DFT results

formula  symmetry  system  theory  remark  result
monoclinic LaBi₃Te₆  P2₁/m  Mg at the La position, at the chemical potential limit most favorable to the defect  r2SCAN+rVV10 with HSE06 band edges  -  midgap formation energy 0.75 eV
triclinic K₃NpMo₂O₁₀  P-1  -  DFT-r2SCAN  -  CBM effective mass 40.00 m_e
rhombohedral Sc₄InAl₂N₇  R3m  -  DFT-r2SCAN  -  frequency of the lowest Γ-point optical mode (negative values denote imaginary frequencies) 86.04 cm^-1; orientation-averaged phonon thermal conductivity at 300 K 10.42 W m⁻¹ K⁻¹; lattice thermal conductivity κ_⊥ (normal to c) at 300 K 11.20 W m⁻¹ K⁻¹; c-axis κ_lat at 300 K 8.866 W m⁻¹ K⁻¹; lattice thermal conductivity (κ_xx + κ_yy + κ_zz)/3 at 300 K with one isotope per element 10.43 W m⁻¹ K⁻¹
rhombohedral Zr₄SnS₈  R-3m  -  DFT-r2SCAN  -  ε_2 at 0.5 eV excluding the intraband (Drude) term 10; ε_2 at 0.75 eV excluding the intraband (Drude) term 1.9; ε_2 at 1 eV excluding the intraband (Drude) term 0.39; ε_2 at 1.25 eV excluding the intraband (Drude) term 0.60; ε_2 at 1.5 eV excluding the intraband (Drude) term 0.80; ε_2 at 2 eV excluding the intraband (Drude) term 1.7
orthorhombic NaCl·H₂O  Pmma  -  r2SCAN+rVV10  -  electron effective mass along the c axis 0.42 m_e; effective mass of electrons along the crystallographic a axis 0.48 m_e; electron effective mass along [010] 0.49 m_e
monoclinic Y(SeO₃)F  P2₁/m  O vacancy, 2e site (0.08, 0.25, 0.48)  r2SCAN with HSE06 band edges  further charges may be stable  (+2/+1) level relative to the valence band maximum 1.34 eV; (+2/+1) level's depth below the conduction band minimum 4.16 eV; (+1/0) level relative to the valence band maximum 2.07 eV; (+1/0) level's depth below the conduction band minimum 3.43 eV
tetragonal Tl₂MnSnTe₄  I-42m  (001) plane strained biaxially by -1%  DFT-r2SCAN  -  perpendicular strain ε_⊥ along the (001) normal 0.527 %
triclinic C₈H₉NO₉Zn  P-1  -  r2SCAN+rVV10  -  elastic tensor component C24 -3.6 GPa; elastic tensor component C25 -0.4 GPa; elastic tensor component C26 0.9 GPa; elastic tensor component C34 -5.5 GPa; elastic tensor component C35 -6.4 GPa; elastic tensor component C36 -0.5 GPa